DFT results

Q: What does r2SCAN+rVV10 give for VSe2 (vanadium diselenide) (space group R3m, No. 160)?
A: The largest spin moment within a sphere is 1.05 μB.

Q: What does r2SCAN+rVV10 give for PuHIBr (space group R3m, No. 160)?
A: The largest spin moment within a sphere is 4.38 μB.

Task: estimate the r2SCAN+U result for Li2CuNiF6 (space group P21/c).
Answer: largest spin moment within a sphere 1.74 μB, mean spin splitting in the top 1 eV of filled states 0.013 eV, mean spin splitting in the bottom 1 eV of empty states 0.005 eV and best other order less best altermagnet 0.1 meV per magnetic atom

Task: estimate the r²SCAN result for RbMnIO6 (space group P312).
Answer: largest spin moment within a sphere 2.48 μB

Q: What does r2SCAN+U give for Pu3O8 (space group Cmc2_1, No. 36)?
A: The largest spin moment within a sphere is 2.76 μB and the best other order less best altermagnet is -11 meV per magnetic atom.

Q: What does r2SCAN+U give for Ag2Cu2F5 (space group Imma)?
A: The largest spin moment within a sphere is 0.80 μB, the mean spin splitting in the top 1 eV of filled states is 0.003 eV, the mean spin splitting in the bottom 1 eV of empty states is 0.006 eV and the best other order less best altermagnet is -0.1 meV per magnetic atom.

Task: estimate the r²SCAN result for Sc8MgZr2 (space group C2/m).
Answer: largest spin moment within a sphere 0.54 μB

Q: What does r²SCAN give for Pd4MnNb (space group C2/m, No. 12)?
A: The largest spin moment within a sphere is 4.11 μB.